Calculated properties

CaAgCoCl₅ (space group C2/c, monoclinic) by r²SCAN+U+rVV10 -> electric field gradient (EFG) Vzz at cobalt nuclei 1.43 ×10²¹ V/m², η of the EFG at Co 0.79, Co quadrupolar coupling magnitude 14.6 MHz, highest Co NQR frequency 2.91 MHz
KMnBiCl6 (space group P312), spins ferromagnetic by r2SCAN -> formation enthalpy -1.57 eV atom⁻¹
Sm3GaO6 (space group Cmc21) by r2SCAN -> highest polar LO phonon frequency 668 cm-1
Sr2IrGe2 (space group C2/m) by r2SCAN -> plasma energy ħω_p 2.77 eV, rms band velocity at the Fermi level 3.69 ×10⁵ m/s, ρ0λ product 26.2 ×10⁻¹⁶ Ω m², min. plasma freq. 1.66 eV, maximum plasma frequency 4.13 eV, ρλ product along the best axis 12.7 ×10⁻¹⁶ Ω m²
CsPrS2 (space group P63/mmc) by r²SCAN+rVV10 -> electric field gradient (EFG) Vzz at cesium nuclei -14.9 ×10²¹ V/m², η of the EFG at Cs 0.00, Cs quadrupolar coupling magnitude 1.23 MHz, highest Cs NQR frequency 0.264 MHz, electric field gradient (EFG) Vzz at sulfur nuclei 0.039 ×10²¹ V/m², η of the EFG at S 0.00
NaBa₂O (space group Cmme, orthorhombic) by r²SCAN+rVV10 -> C44 6.4 GPa, C55 2.4 GPa, C66 6.7 GPa
Y₃Au₂In₃ (space group P6̄2m, hexagonal) by r2SCAN (remark: metallic, and in good metals electrons carry most of the heat) -> bulk-to-shear modulus ratio 2.16, longitudinal elastic wave velocity (vl) 3.84 km/s, transverse wave speed cT 2.06 km/s, average elastic wave velocity vm 2.30 km/s, Debye temperature TD 236 K, minimum lattice thermal conductivity 0.53 W m⁻¹ K⁻¹
Cu₄TiTe₄ (space group I4̄2m, tetragonal) by r2SCAN (remark: signs depend on the cell's orientation) -> 63 component of the linear electro-optic tensor r 3.76 pm/V, 41 component of the linear electro-optic tensor r 3.34 pm/V
Cs2PaI5Cl (space group I4mm) by r²SCAN+rVV10 -> formation enthalpy -1.66 eV atom⁻¹
PMW (space group Fm3̄m, cubic), gap: HSE06, wavelength: 450, height: 90 by an index that was given by hand (remark: with an index that was given by hand) -> minimum waveguide pitch (two guides, λ = 450 nm) 463 nm, largest principal refractive index at 450 nm 2.75
Mg₄Pt₅Sb₄ (space group R3m, rhombohedral) by r2SCAN -> average volume per atom 19.8 Å³ per atom
Hf2Pt2AlSb (space group I-42d) by PBEsol (remark: doubtful) -> ε(0) 20.8